r²SCAN + SOC predicts that orthorhombic ordered Cd0.25Zn0.75Se in No. 38 has a Seebeck coefficient at zero doping and 900 K with 1/τ(E) ∝ DOS(E) of -790 uV/K.

PET-OMat-S (machine-learned potential) gives trigonal W2Ti4C5Si in No. 156 (remark: without LO-TO splitting) a highest Γ-point phonon frequency of 709 cm-1.

r²SCAN gives orthorhombic Sr3MgRh3 in No. 63 a bare intraband plasma frequency ħω_p of 2.41 eV, a lowest principal unscreened plasma frequency of 1.80 eV, an energy of the lowest-lying plasmon of 6.80 eV, a solar absorptance of an opaque sample of 49 %, a daylight transmittance of a 10 nm film of 29 % and a width of the energy range where the principal components of Re ε differ in sign of 0.00 eV.

r²SCAN gives orthorhombic ordered CaPt3As0.5P0.5 in No. 59 an ε_2^inter(0.5 eV) of 69, an ε_2^inter(0.75 eV) of 56, an ε_2^inter(1 eV) of 33, an ε_2^inter(1.25 eV) of 24, an ε_2^inter(1.5 eV) of 19 and an ε_2^inter(2 eV) of 15.

r²SCAN with HSE06 band edges gives Ga on the Sr site in monoclinic SrGaTaO5 in No. 15 (at the defect's most favorable μ limit) a defect formation energy at the valence band maximum (q = +1) of -1.11 eV, a defect formation energy at the valence band maximum (q = 0) of 2.40 eV and a defect formation energy at the valence band maximum (q = -1) of 5.63 eV.

HSE06 predicts that Cl on S's site in YPS in Pnma (site 4c at 0.49 0.25 0.69) has a (+1/0) charge transition level above the VBM of 0.89 eV and a (+1/0) charge transition level below the CBM of 0.01 eV.

r²SCAN gives hexagonal BaBeSi in No. 194 a volume per atom of 24.4 Å³ per atom.

PBEsol predicts that MnRu4Ga3 in R-3m (on the lattice of MnCo4Ga3) (remark: without LO-TO splitting) has a highest Γ-point phonon frequency of 327 cm-1.

r²SCAN gives tetragonal Sr2MgCu2 in No. 127 an ε_2^inter(3 eV) of 5.4 and an ε_2^inter(5 eV) of 2.0.

r²SCAN+U predicts that monoclinic Cr2V4O13 in No. 14 has a magnetic moment per atom of 0.00 Bohr magnetons per atom.

HSE06 + SOC predicts that electron carriers in orthorhombic MgGaRhO4 in No. 74 has a Seebeck coefficient (1e+18 cm⁻³ doping, 900 K) of -589 uV/K, a Seebeck coefficient (1e+19 cm⁻³ doping, 900 K) of -394 uV/K, a Seebeck coefficient (1e+20 cm⁻³ doping, 900 K) of -219 uV/K and a Seebeck coefficient (1e+21 cm⁻³ doping, 900 K) of -124 uV/K.

r²SCAN predicts that tetragonal LaFe4Si2 in No. 129 has a formation energy of -0.30 eV per atom.

r²SCAN+rVV10 predicts that filled skutterudite EuOs4Sb12 has a size of the spin moment per europium atom with spin-orbit interaction included of 6.82 Bohr magnetons and a net spin magnetisation including spin-orbit coupling of 6.07 μB per formula unit.

LDA predicts that the (101) surface of SrMnSb2 in P4/nmm (4.1 Å film) (remark: not the ground state; doubtful: it includes the strain energy of another functional's geometry) has an E_surf of 0.81 J m⁻².

r²SCAN+U predicts that MgNiSi2O6 in C2/c (at 300 K) has a median speed of the phonons responsible for heat conduction along the easiest heat-flow direction of 3.9 km s⁻¹ and a median lifetime of heat-carrying phonons along the direction of highest thermal conductivity of 9.3 ps.

r²SCAN predicts that tetragonal CaNiRuB2 in No. 119 has a position of the reflectivity dip of 400 nm and a reflectivity at the dip wavelength of 35 %.